Simulation summary

## ThCl2F2 [C2/m]
r²SCAN+rVV10 results
G: 25 GPa
Young's modulus E: 64 GPa

## KNaV2O6 [C2/c]
r2SCAN meta-GGA results
G: 21 GPa
Young's modulus E: 54 GPa

## Sc2IrGe2 [C2/m]
r2SCAN meta-GGA results
G: 56 GPa
Young's modulus E: 146 GPa

## YV₆Sn₄ [R-3m, No. 166], ISPIN = 1
r2SCAN meta-GGA results
G: 67 GPa
Young's modulus E: 171 GPa

## Ce₂ThN [P4/nmm, No. 129]
r2SCAN meta-GGA results
G: 45.9 GPa
Young's modulus E: 112 GPa

## BaSrBi [I4/mmm, No. 139]
r2SCAN meta-GGA results
G: 18.1 GPa
Young's modulus E: 44 GPa

## ZrTaNb₂Co₂ [Fmm2, No. 42]
r2SCAN meta-GGA results
G: 48 GPa
Young's modulus E: 132 GPa

## cobalt blue (CoAl₂O₄)
r²SCAN+U results
G: 100 GPa
Young's modulus E: 259 GPa
measured: Young's modulus 285 GPa (ceramic, 298 K, extrapolated to zero porosity)

## Pd₅CuBi₄ [Pmm2, No. 25], ISPIN = 1
r2SCAN meta-GGA results
G: 14 GPa
Young's modulus E: 40 GPa

## Y₂Rh₂In [P4/mbm, No. 127]
r2SCAN meta-GGA results
G: 33.8 GPa
Young's modulus E: 92 GPa

## Ba₂P₇I [P2₁/m, No. 11]
r2SCAN meta-GGA results
G: 16 GPa
Young's modulus E: 42 GPa

## NaLaHf₂S₆ [C2/m, No. 12]
r2SCAN meta-GGA results
G: 18 GPa
Young's modulus E: 44 GPa

## CrBeB [Pnma]
r2SCAN meta-GGA results
G: 198 GPa
Young's modulus E: 443 GPa

## SmMnB₂ [Pnma, No. 62], ISPIN = 1
r2SCAN meta-GGA results
G: 109 GPa
Young's modulus E: 270 GPa

## NaAuTe₄ [P2/c, No. 13]
r²SCAN+rVV10 results
G: 9 GPa
Young's modulus E: 23 GPa

## delafossite CuCoO₂
r²SCAN+U results
G: 79 GPa
Young's modulus E: 210 GPa

## NbPtSi [Pnma, No. 62]
r2SCAN meta-GGA results
G: 90.2 GPa
Young's modulus E: 239 GPa

## Ra2YBiO6 [Fm-3m]
r2SCAN meta-GGA results
G: 76.4 GPa
Young's modulus E: 190 GPa

## Cs₆HgBiF₂ [Fm-3m, No. 225]
r2SCAN meta-GGA results
G: 5 GPa
Young's modulus E: 13 GPa

## LaBC₅ [C2, No. 5]
r2SCAN meta-GGA results
G: 100 GPa
Young's modulus E: 252 GPa

## NaReN₂ [P6₃/mmc, No. 194]
r2SCAN meta-GGA results
G: 127.5 GPa
Young's modulus E: 315 GPa

## YNb₄C₅ [R-3m, No. 166]
r2SCAN meta-GGA results
G: 189 GPa
Young's modulus E: 458 GPa

## Bi₂CdS₄ [C2/m, No. 12]
r²SCAN+rVV10 results
G: 18 GPa
Young's modulus E: 47 GPa

## MoP3S2 [R-3m]
r²SCAN+rVV10 results
G: 26 GPa
Young's modulus E: 66 GPa

## Ba(SeH)I [P2₁2₁2₁, No. 19]
r²SCAN+rVV10 results
G: 13.3 GPa
Young's modulus E: 34.4 GPa

## K₆U₂Mo₄O₂₁ [P-1, No. 2]
r²SCAN+rVV10 results
G: 11 GPa
Young's modulus E: 30 GPa

## ScIr₃B₂ [P6/mmm, No. 191]
r2SCAN meta-GGA results
G: 149 GPa
Young's modulus E: 378 GPa

## Sr₂Co₂NiSi₅ [P4mm, No. 99]
r2SCAN meta-GGA results
G: 57 GPa
Young's modulus E: 138 GPa

## Ti4TcSi2B [Ima2]
r2SCAN meta-GGA results
G: 125 GPa
Young's modulus E: 306 GPa

## orthorhombic perovskite BaCeO₃ [Pnma, No. 62]
r2SCAN meta-GGA results
G: 51 GPa
Young's modulus E: 134 GPa

## PtSeS [P3m1, No. 156]
r²SCAN+rVV10 results
G: 34 GPa
Young's modulus E: 82 GPa

## Au₂IBr [P4₂cm, No. 101]
r²SCAN+rVV10 results
G: 8 GPa
Young's modulus E: 22 GPa